{"compound": "SiAsTe3", "space_group": "#148", "method": "r2SCAN+rVV10", "isochoric heat capacity (50 K) [J/(mol K)]": 58.5, "isochoric heat capacity (100 K) [J/(mol K)]": 90.0, "isochoric heat capacity (200 K) [J/(mol K)]": 110.5, "isochoric heat capacity (298 K) [J/(mol K)]": 117.5, "isochoric heat capacity (600 K) [J/(mol K)]": 122.5, "isochoric heat capacity (1000 K) [J/(mol K)]": 124.0}
{"compound": "B2 CaPd", "method": "r2SCAN", "isochoric heat capacity (50 K) [J/(mol K)]": 23.4, "isochoric heat capacity (100 K) [J/(mol K)]": 38.2, "isochoric heat capacity (200 K) [J/(mol K)]": 46.2, "isochoric heat capacity (298 K) [J/(mol K)]": 48.2, "isochoric heat capacity (600 K) [J/(mol K)]": 49.4, "isochoric heat capacity (1000 K) [J/(mol K)]": 49.8}